Calculated properties

hexagonal Gd6FeBi2 [P-62m] by r2SCAN meta-GGA → net spin moment 5.12 Bohr magnetons per atom
IrPt4Zn5 [P4/mmm] by r2SCAN meta-GGA → bandwidth of hyperbolic dispersion 0.00 eV, absorptive part ε_2 of the interband dielectric function averaged from 800 to 2500 nm 26
MoTlO4 [Cmmm] by MACE-MPA-0 (machine-learned potential) → modulus of rigidity (Hill average) 49.22 GPa, polycrystalline Young's modulus (Hill) 134.0 GPa, Poisson's ratio ν_H in the Hill approximation 0.361, polycrystalline longitudinal sound velocity 5.501 km/s, S-wave velocity of the polycrystalline material 2.565 km/s, Debye temperature Θ_D from the average sound velocity 361.3 K
monoclinic CuAgGa2Br8 [C2], at 3 GPa by DFT-LDA → atomic volume 24.8 Å3/atom
monoclinic La4IrRh3Au2 [Cm], +0.75% uniaxial strain along [100] by vdW-DF-cx → computed electronic band gap 0.00 eV
tetragonal CuHg2InS4 [I-42m] by HSE06 hybrid DFT → E_f -0.44 eV per atom
argutite (GeO2), Sb atom occupying a Ge lattice site next to an interstitial H atom (Sb_Ge–H_i) by HSE06 hybrid DFT → pairing energy for Sb_Ge[+1] + H_i[+1] -> (Sb_Ge–H_i)[+2] (positive = bound) -0.51 eV
tetragonal YAgTe2 [P-421m], temperature: 300, bands: hse06, doping: 20 by r2SCAN's bands fitted to HSE06's (with spin-orbit coupling) → band gap (+) or band overlap (−) of the band structure used, in HSE06 with SOC 1.38 eV